{"compound": "tetragonal URuSb2", "space_group": "P4/nmm", "method": "PET-OMat-S (machine-learned potential)", "mean atomic volume [Å^3/atom]": 22}
{"compound": "tetragonal NaInSnS4", "space_group": "I-4", "system": "vacant sulfur site, in the growth regime where the defect forms most readily", "method": "r²SCAN+rVV10 with HSE06 band edges", "E_f(q = +2, EF = E_VBM) [eV]": -1.35, "E_f(q = +1, EF = E_VBM) [eV]": 0.27, "E_f(q = 0, EF = E_VBM) [eV]": 0.94, "E_f(q = -1, EF = E_VBM) [eV]": 3.79, "E_f(q = -2, EF = E_VBM) [eV]": 6.73}
{"compound": "K2H2S", "space_group": "I4/mmm", "method": "HSE06+BSE", "lowest direct exciton binding energy [eV]": 1.243, "lowest bright exciton energy [eV]": 3.514, "index of refraction at 589 nm (excitons included)": 2.065}
{"compound": "orthorhombic CuScZrSe4", "space_group": "Imma", "system": "p-type conduction", "method": "HSE06 + spin-orbit coupling", "maximum power factor divided by relaxation time at 300 K with a Seebeck coefficient magnitude of at least 100 μV/K [×10¹⁰ W/(m K² s)]": 4.7, "maximum power factor divided by relaxation time at 600 K with a Seebeck coefficient magnitude of at least 100 μV/K [×10¹⁰ W/(m K² s)]": 15, "maximum power factor divided by relaxation time at 900 K with a Seebeck coefficient magnitude of at least 100 μV/K [×10¹⁰ W/(m K² s)]": 31}
{"compound": "trigonal BiCrTeO6", "space_group": "P-31c", "method": "r²SCAN+U", "spacing between the uppermost valence band and the next one of like spin [eV]": 0.00}
{"compound": "scheelite-type lead(II) tungstate", "space_group": "I41/a", "method": "vdW-DF3-opt2", "isotropic shear modulus [GPa]": 26.4, "polycrystalline elastic modulus E [GPa]": 70.8, "isotropic Poisson ratio ν": 0.340, "elastic constant C11 [GPa]": 113, "elastic constant C12 [GPa]": 70.1, "elastic constant C13 [GPa]": 52.4}
{"compound": "orthorhombic RbPbClF2", "space_group": "Cmcm", "method": "r²SCAN", "hull distance [meV atom⁻¹]": 11, "cohesion energy [eV per atom]": 3.74, "density ρ [g/cm3]": 5.26, "formation energy E_f calculated with spin–orbit coupling (SOC) [eV per atom]": -2.345}
{"compound": "monoclinic Ca3Mg2Pd4", "space_group": "C2/m", "method": "r²SCAN", "average Ca Bader charge [e]": 1.36, "average Mg Bader charge [e]": 1.37, "average Pd Bader charge [e]": -1.70}
{"compound": "orthorhombic Ca4Bi6O13", "space_group": "Amm2", "method": "HSE", "E_form [eV per atom]": -1.8}
{"compound": "WO(P2O7)", "space_group": "Pnma", "method": "r²SCAN", "average Bader volume of W [Å3]": 8.9, "average Bader volume of P [Å3]": 2.9, "average Bader volume of O [Å3]": 16.5}
{"compound": "tetragonal LaPd2Al4Si", "space_group": "P4/nmm", "method": "r²SCAN", "C_abs/V of a small sphere in water (400–700 nm) [μm²/μm³]": 17, "C_abs/V of a small sphere in water (700–1350 nm) [μm²/μm³]": 7.2}
{"compound": "orthorhombic Ba2In", "space_group": "Pnma", "method": "r²SCAN", "shortest Ba–In bond length [Å]": 3.55}
{"compound": "Ag6InO8Cl", "space_group": "Fm-3m", "method": "r²SCAN", "electric field gradient (EFG) Vzz at silver nuclei [×10²¹ V/m²]": -4.73, "Ag-site field-gradient asymmetry parameter": 0.58, "electric field gradient (EFG) Vzz at indium nuclei [×10²¹ V/m²]": 0.00, "electric field gradient (EFG) Vzz at chlorine nuclei [×10²¹ V/m²]": 0.00, "electric field gradient (EFG) Vzz at oxygen nuclei [×10²¹ V/m²]": -7.94, "O-site field-gradient asymmetry parameter": 0.00}
{"compound": "triclinic Tl2B4O7", "space_group": "P-1", "method": "r²SCAN", "hull distance [meV atom⁻¹]": 0.0, "cohesion energy [eV per atom]": 5.99, "density ρ [g/cm3]": 5.36, "formation energy E_f calculated with spin–orbit coupling (SOC) [eV per atom]": -2.209}
{"compound": "triclinic C5H6N2O2S", "space_group": "P-1", "method": "r²SCAN+rVV10", "elastic constant C45 [GPa]": 2.8, "elastic constant C46 [GPa]": -1.8, "elastic constant C56 [GPa]": -1.2}
{"compound": "tetragonal Sc3Ni4Pd8In", "space_group": "I4/mmm", "method": "r²SCAN", "maximum local moment m_max [Bohr magnetons]": 0.48, "μ_0M_s [T]": 0.09, "absolute spin polarisation at the Fermi level [%]": 67, "energy of the lowest non-ferromagnetic order relative to the ferromagnetic state [meV per magnetic atom]": 17}
{"compound": "tetragonal La2Y2O", "space_group": "P4/mmm", "method": "r²SCAN+rVV10", "real part of the dielectric constant at a wavelength of 633 nm": -8.0, "imaginary part of the dielectric function at 633 nm": 18}
{"compound": "monoclinic CrAsS4", "space_group": "C2/m", "system": "input structure: variant 1 in space group C2/m", "method": "CAM-B3LYP", "magnetic moment [μB/atom]": 0.5}
{"compound": "Mg2Co5PtB2", "space_group": "P4/mbm", "method": "r²SCAN", "magnetic moment [μB/atom]": 0.4}
{"compound": "monoclinic RbNaMgO2", "space_group": "C2/c", "method": "AM05", "remark": "without LO-TO splitting", "maximum zone-center phonon frequency (no LO-TO splitting) [1/cm]": 542}
{"compound": "monoclinic K2Cu3PdF12", "space_group": "C2", "method": "r²SCAN", "magnetic moment [μB/atom]": 0.0}
{"compound": "amorphous Ge25As14Se61", "method": "r²SCAN+rVV10", "remark": "a learned potential made the glass", "electronic dielectric constant": 7.13, "relative permittivity εr (static)": 10.2}
{"compound": "tetragonal Pt5TlP", "space_group": "P4/mmm", "system": "neutral nitrogen interstitial, 28-atom supercell, elemental reference states", "method": "HSE", "remark": "doubtful: it includes the strain energy of another functional's geometry", "formation energy E_f [eV]": 3.1}
{"compound": "WPtNi2", "space_group": "I-4m2", "system": "(100) surface, 5.5 Å film", "method": "r²SCAN", "mean NN distance [Å]": 2.520, "vertical distance between the film's topmost and bottommost nuclei [Å]": 3.616, "shortest interatomic distance [Å]": 2.497}
{"compound": "Pm-3m CuAu3(100)/P42/mnm TiO2(100) Schottky contact", "method": "r²SCAN+rVV10 with HSE06 band edges", "remark": "this method failed a lab check: a barrier's change between two metals on one substrate", "φBn [eV]": 0.46, "φBp [eV]": 2.91}
{"compound": "Ca(AsF6)F", "space_group": "P-1", "method": "r²SCAN shifted to the HSE06 gap", "principal refractive index at 589 nm (33° from b)": 1.44, "principal refractive index at 589 nm (29° from a)": 1.46, "index of refraction at 589 nm for light polarized 50° from the c-axis": 1.46}
{"compound": "amorphous 52SnO2·26SiO2·22ZnO", "method": "r²SCAN+rVV10", "remark": "a learned potential made the glass", "isochoric specific heat capacity from harmonic phonons at 500 K [J g⁻¹ K⁻¹]": 0.535, "isochoric specific heat capacity from harmonic phonons at 600 K [J g⁻¹ K⁻¹]": 0.557}
{"compound": "monoclinic C16H8O8Th", "space_group": "C2/c", "method": "r²SCAN+rVV10", "hull distance [meV atom⁻¹]": 185, "cohesion energy [eV per atom]": 5.91, "density ρ [g/cm3]": 2.15, "formation energy E_f calculated with spin–orbit coupling (SOC) [eV per atom]": -0.727}
{"compound": "Al2GeSe", "space_group": "I-42d", "system": "+3% biaxial strain in the (001) plane", "method": "HSE", "theoretical direct gap Eg,dir [eV]": 1.797}
{"compound": "orthorhombic Zn2Cd2S2SeTe", "space_group": "Aem2", "method": "Stillinger-Weber (force field)", "transverse sound velocity vt of the polycrystalline aggregate [km s⁻¹]": 2.533, "Debye temperature from elastic constants [K]": 287.4}
{"compound": "tetragonal KAg2PS4", "space_group": "I-42m", "method": "r²SCAN+rVV10", "density ρ [g/cm3]": 3.89, "E_hull (compound itself excluded from the hull) [meV atom⁻¹]": -22, "cohesion energy [eV per atom]": 3.48}
{"compound": "Pm-3m Sc3InN(110) on Pbca ZnAs(010)", "method": "r²SCAN+rVV10", "shortest film–substrate distance [Å]": 2.11, "dipole potential step across the interface [eV]": -1.40}